DFT results

LDA run on Ca2N, (11-20) film, about 7 Å thick, with Mg for the outermost Ca finished: work function = 3.3 eV
HSE06 run on tetragonal Sc2Au3Ag [P4mm], (110) surface, 12.4 Å film finished: work function = 4.2 eV
r²SCAN run on cubic MnCu4Sn [F-43m], (100) surface, top layer Mn, then 2 Cu finished: work function = 3.9 eV
r²SCAN run on HfZr3Ga2 [Fmm2], (010) surface, ending in HfZr over Zr finished: work function = 3.5 eV
r²SCAN run on cubic Ti2NiIr [Fm-3m], (100) surface, top layer NiIr, then 2 Ti finished: work function = 4.8 eV
PBEsol run on tetragonal V2MnRu3 [P4/mmm], (101) surface, 5.7 Å film (remark: not the ground state; doubtful) finished: work function = 4.2 eV
r²SCAN run on hexagonal HoIrIn [P-62m], (11-21) surface, top layer IrIn, then Ho finished: work function = 4.0 eV
LDA run on La2YNi2B2N3 [I4/mmm], (100) surface, 3.6 Å film finished: work function = 2.8 eV
r²SCAN run on hexagonal RuNb3S6 [P6_322], (10-10) surface, top layer Nb2S4, then RuNb2S4 finished: work function = 4.3 eV
r²SCAN run on Mo8P5 [Pm], (100) surface, ending in half a plane of P over P and Mo finished: work function = 4.7 eV
PBEsol run on tetragonal YIrSi3 [I4mm], (100) surface, 4.2 Å film finished: work function = 4.5 eV
HSE06 run on Ru2Ni [Cmcm], (001) surface, 10.5 Å film finished: work function = 5.0 eV